Calculated properties

At the DFT (r2SCAN) level, Cr2AgSe4 in R-3m shows a unit cell volume (hexagonal axes) of 948.8 Å³ and a number of formula units Z of 6. According to DFT (PBEsol), NbW2Ta3 in P4/mmm has a unit-cell volume of 101.1 Å³ and a number of formula units Z of 1. At the DFT (PBEsol) level, CoCa2O2Cl2 in I4/mmm shows a unit-cell volume (14 atoms) of 216.9 Å³. According to DFT (r2SCAN), Cu3Ge in Pm-3m has a unit-cell volume of 49.90 Å³ and a number of atoms in the cell of 4. According to DFT (r2SCAN), AlAsO4 in Cmmm has a unit-cell volume of 107.4 Å³ and a number of formula units Z of 2. According to DFT (PBE), InAuPtDy in P4/nmm has a conventional cell volume (8 atoms) of 165.1 Å³. According to SevenNet-0 (machine-learned potential), TiHfSr2O6 in P4/mbm has a unit cell volume of 261.1 Å³ and a number of formula units Z of 2. According to DFT (r2SCAN), WSiO4 in Pnc2 has a unit-cell volume of 111.4 Å³, a number of formula units Z of 2 and a volume per atom of 9.286 Å³.